Computed values

- moly disulfide (MoS₂) (P6₃/mmc, no. 194): HSE06+D3 volume of the conventional unit cell 99.78 Å³, number of formula units Z 2, volume per atom 16.63 Å³
- ordered Lu₂Si₀.₅Ge₁.₅O₇ (R3̄m, no. 166): PBEsol cell volume V (hexagonal axes, 66 atoms) 692.9 Å³
- Ag3Cd (Pnnm): PET-OMat-S (machine-learned potential) volume of the unit cell 148.8 Å³, number of formula units Z 2
- GdRh₅ (P6/mmm, no. 191): PBE volume of the unit cell (Z = 1) 102.7 Å³
- YOH (P4/nmm, no. 129): MACE-MPA-0 (machine-learned potential) unit cell volume (Z = 8) 302.9 Å³
- ordered In₀.₂₅Al₀.₇₅As₀.₇₅P₀.₂₅ (Cm, no. 8): GFN1-xTB (tight binding) conventional cell volume 360.4 Å³, number of atoms in the cell 16, volume per atom 22.52 Å³
- NbW₂AlN₄ (P3m1, no. 156): HSE06 conventional cell volume (Z = 1) 92.82 Å³
- Hf₂Ti₆MnB₁₈ (R3̄m, no. 166): r2SCAN volume of the conventional unit cell (hexagonal axes) 716.0 Å³, number of formula units Z 3
- CsKMgPb (Ama2, no. 40): r2SCAN volume of the unit cell (Z = 4) 719.0 Å³
- ordered PdBr₀.₅Cl₁.₅ (P1̄, no. 2): r2SCAN+rVV10 unit cell volume (12 atoms) 287.6 Å³
- NbMnCo₄ (F4̄3m, no. 216): r2SCAN unit-cell volume (Z = 4) 297.4 Å³
- silicon(IV) selenide (SiSe₂) (P3̄m1, no. 164): r2SCAN+D3(BJ) volume of the conventional unit cell 64.47 Å³, number of formula units Z 1
- Li₂Ti₃Pd₂AuIn₂Al (I4̄m2, no. 119): r2SCAN unit-cell volume (Z = 2) 366.3 Å³
- Ti₂FeAl (P4/mmm, no. 123): PBE conventional cell volume (Z = 1) 59.00 Å³
- MgLa₂TiO₆ (C2/m, no. 12): HSE06 conventional cell volume 241.6 Å³, number of formula units Z 2, volume per atom 12.08 Å³
- PdNiGe (P4/nmm, no. 129): AM05 unit cell volume 79.54 Å³, number of atoms in the cell 6
- Ba₂Lu₂O₅ (P4/mmm, no. 123): PBEsol unit-cell volume 151.3 Å³, number of formula units Z 1, volume per atom 16.81 Å³
- LiTaO3 (Cmcm): r2SCAN+rVV10 volume of the unit cell 276.0 Å³, number of atoms in the cell 20
- BaSr₂Zr₂PbO₉ (P3m1, no. 156): MACE-MPA-0 (machine-learned potential) volume of the conventional unit cell 230.1 Å³, number of atoms in the cell 15
- NaMnGe₂Cl₈ (P1̄, no. 2): r2SCAN+U+rVV10 volume of the unit cell (Z = 1) 301.8 Å³, volume per atom 25.15 Å³
- stannite copper cadmium tin selenide: PBE unit-cell volume 406.3 Å³, number of formula units Z 2
- Sn₂Ge₂TeSe₃ (Cm, no. 8): MACE-MPA-0 (machine-learned potential) unit-cell volume 436.8 Å³, number of formula units Z 2, volume per atom 27.30 Å³
- TlP5 (Pmc21): r2SCAN volume of the unit cell (24 atoms) 570.5 Å³, volume per atom 23.77 Å³
- zinc-blende CdSe (F-43m): Stillinger-Weber (force field) cell volume (Z = 4) 221.4 Å³
- Na₂FeRhO₄ (P2/m, no. 10): r2SCAN+U cell volume V 85.20 Å³, number of formula units Z 1
- rock salt calcium monotelluride (Fm3̄m, no. 225): PBE volume of the unit cell 261.3 Å³, number of atoms in the cell 8
- Ir₃Rh₅ (P4/mmm, no. 123): PBEsol unit cell volume 109.7 Å³, number of formula units Z 1
- CsNa₂H₂F (Immm, no. 71): PBEsol volume of the unit cell 219.8 Å³, number of formula units Z 2
- SmCo₄B₄ (P4₂/n, no. 86): PBE unit cell volume 186.7 Å³, number of atoms in the cell 18
- moly disilicide (MoSi₂) (Fmmm, no. 69): PET-OMAD-S (machine-learned potential) volume of the unit cell 159.3 Å³, number of atoms in the cell 12, volume per atom 13.27 Å³
- Pb₂AlNbO₆ (Fm3̄m, no. 225): BEEF-vdW unit-cell volume 499.3 Å³, number of formula units Z 4
- MoFeIr₂ (I4̄m2, no. 119): HSE06 volume of the conventional unit cell 106.5 Å³, number of formula units Z 2